DFT results

formula & symmetry & method & result \\
\hline
Y2Au3Si & Fmmm & r²SCAN & first-neighbor distance r(Au–Si) 2.45 Å; first-neighbor distance r(Y–Au) 3.10 Å \\
YFe3Ge2 & C2/m & r²SCAN & first-neighbor distance r(Fe–Ge) 2.33 Å; first-neighbor distance r(Y–Ge) 2.94 Å \\
Tb(NO$_{3}$)$_{3}$ & P2$_{1}$/c, no. 14 & r2SCAN+rVV10 & first-neighbor distance r(N–O) 1.22 Å; first-neighbor distance r(Tb–O) 2.33 Å \\
SrLaAgSeS$_{2}$ & Cmcm, no. 63 & r2SCAN+rVV10 & first-neighbor distance r(Ag–S) 2.51 Å; first-neighbor distance r(Ag–Se) 2.64 Å; first-neighbor distance r(La–S) 2.91 Å; first-neighbor distance r(Sr–Se) 3.07 Å \\
Fe$_{6}$GaAl & P4/mmm, no. 123 & r²SCAN & first-neighbor distance r(Fe–Al) 2.57 Å; minimum Fe–Fe interatomic distance 2.57 Å; first-neighbor distance r(Fe–Ga) 2.57 Å \\
SrIrGa & P$\bar{6}$m2, no. 187 & r²SCAN & first-neighbor distance r(Ir–Ga) 2.44 Å; first-neighbor distance r(Sr–Ir) 3.35 Å \\
Cs$_{4}$Ca$_{3}$Cl$_{10}$ & I4/mmm, no. 139 & r2SCAN+rVV10 & first-neighbor distance r(Ca–Cl) 2.68 Å; first-neighbor distance r(Cs–Cl) 3.41 Å \\
Y$_{4}$Pt & I$\bar{4}$2d, no. 122 & r²SCAN & first-neighbor distance r(Y–Pt) 2.73 Å \\
ScTiZn$_{6}$ & P$\bar{6}$m2, no. 187 & r²SCAN & minimum Zn–Zn interatomic distance 2.68 Å; first-neighbor distance r(Ti–Zn) 2.73 Å; first-neighbor distance r(Sc–Zn) 2.76 Å \\
Ti$_{9}$Co$_{2}$Ru$_{18}$B$_{8}$ & P4/mbm, no. 127 & r²SCAN & first-neighbor distance r(Ru–B) 2.15 Å; minimum Co–Co interatomic distance 2.34 Å; first-neighbor distance r(Ti–Ru) 2.54 Å; first-neighbor distance r(Ti–B) 2.63 Å \\
Pd$_{2}$Cu$_{3}$Au & Cmmm, no. 65 & r²SCAN & first-neighbor distance r(Pd–Cu) 2.59 Å; first-neighbor distance r(Cu–Au) 2.63 Å \\
FePdTeO$_{6}$ & C2, no. 5 & r2SCAN+U & first-neighbor distance r(Te–O) 1.94 Å; first-neighbor distance r(Pd–O) 2.00 Å; first-neighbor distance r(Fe–O) 2.15 Å \\
BaPd$_{2}$Si & P6$_{3}$/mmc, no. 194 & r²SCAN & first-neighbor distance r(Pd–Si) 2.54 Å; first-neighbor distance r(Ba–Pd) 3.33 Å \\
La$_{4}$CuZn & P4/mmm, no. 123 & r²SCAN & first-neighbor distance r(La–Cu) 3.17 Å; first-neighbor distance r(La–Zn) 3.21 Å \\
CaCoSi & P4/nmm & r2SCAN+rVV10 & first-neighbor distance r(Co–Si) 2.26 Å; first-neighbor distance r(Ca–Si) 2.99 Å \\
Ba$_{4}$Mn$_{3}$O$_{12}$Y & No. 166 & r2SCAN+U & first-neighbor distance r(Mn–O) 1.83 Å; first-neighbor distance r(Y–O) 2.20 Å; first-neighbor distance r(Ba–O) 2.84 Å \\